| formula | space group | case | theory | remark | result |
|---|---|---|---|---|---|
| (001)-oriented Mn2YLaAs2Te2 surface | No. 25 | - | r²SCAN+rVV10 | - | E_surf 0.5 J/m² |
| Pt6Pd5V | No. 71 | - | r2SCAN meta-GGA | - | computed bandgap 0.0 eV |
| SrCaGa4O8 | Imm2 | - | r2SCAN meta-GGA | - | Ca quadrupolar coupling constant CQ (absolute value) 3.73 MHz; highest zero-field quadrupole resonance frequency of the Ca nuclei 0.744 MHz; EFG tensor eigenvalue Vzz for Ga -2.46 ×10²¹ V/m²; ηQ(Ga) 0.71; Ga quadrupolar coupling constant CQ (absolute value) 10.2 MHz; highest zero-field quadrupole resonance frequency of the Ga nuclei 5.51 MHz |
| InCo3Sc4 | No. 123 | - | r2SCAN meta-GGA | - | 3d-projected local density of states at the Fermi level per eV per scandium atom 0.31; 3d-projected local density of states at the Fermi level per eV per cobalt atom 0.10; 5s-projected local density of states at the Fermi level per eV per indium atom 0.016; 5p-projected local density of states at the Fermi level per eV per indium atom 0.23 |
| Cr3NiAg2Se8 | No. 166 | - | r2SCAN meta-GGA | - | elastic shear modulus 17.2 GPa; modulus of elasticity 47.9 GPa; Poisson's ratio ν 0.39; crystal density 5.92 g/cm³; bulk modulus B 73.5 GPa; universal anisotropy index A^U 0.16 |
| FePb4Sb3O13 | No. 160 | - | r²SCAN+U | - | Curie–Weiss temperature -17 K |
| Au3SrBa7 | No. 156 | - | r²SCAN+rVV10 | - | volume per atom 51 Å^3/atom |
| orthorhombic TiLa2O5 | - | La_i center | r²SCAN with HSE06 band edges | further charges may be stable | ZPL (h⁺ capture at q = +2) 3.82 eV; Franck–Condon relaxation energy on hole trapping by the +2 charge state 0.80 eV; ⟨ħω⟩ (h⁺ capture, initial q = +2) 71 meV; Huang–Rhys factor S (lower bound, hole capture, q = +2) 11.4; classical NMP hole-capture barrier (initial charge state +2) 2.83 eV; peak photon energy emitted if hole capture by the +2 charge state is radiative 3.02 eV |